Calculated properties

Calculations on Gd<sub>3</sub>Al<sub>2</sub> (space group P4<sub>2</sub>/mnm) with r²SCAN yield a net magnetic moment of 4.95 μB per atom. When Gd3Al2 (phase not stated) is measured, the saturation moment per atom is 4.29 μB (polycrystal).

With r²SCAN, we obtain for the (101) surface of Cd2Ge2As3P (space group C2) a surface energy of 0.62 J/m².

Calculations on Mg<sub>2</sub>TaPd<sub>9</sub> (space group P4/mmm) with HSE yield a density of states within about 0.4 eV of the Fermi level of 0.459 states/eV per atom.

Calculations on Fe<sub>5</sub>Co<sub>2</sub> (space group C2/m) with r²SCAN yield a resistivity times mean free path along worst axis of 11.6 ×10⁻¹⁶ Ω m² and a spin polarisation of current of 71 %.